DFT results

* V0.125Sn0.875O2 [Cmmm, #65], random alloy: r²SCAN+U (remark: The cell didn't keep the structure that is given, since the atoms of one kind of site moved 0.13 Å together, so its values are those of a distorted form) mean V–O bond distance in the given structure 1.98 Å, mean Sn–O bond distance in the given structure 2.06 Å